Within GGA-PBEsol, GaLaSe2 (Pmn2_1, no. 31) is found to have a speed of sound (shear waves, polycrystal) of 2.445 km/s and an elastic-constant Debye temperature TD of 280.4 K.
RbTlPdF3Br (Pm) was studied in GGA-PBEsol, where its speed of sound (shear waves, polycrystal) equals 1.234 km/s and its elastic-constant Debye temperature TD equals 146.2 K.
BaAlGaTe4 (P-42m) was studied in PET-OMAD-S (machine-learned potential), where its speed of sound (shear waves, polycrystal) equals 1.629 km/s and its elastic-constant Debye temperature TD equals 166.7 K.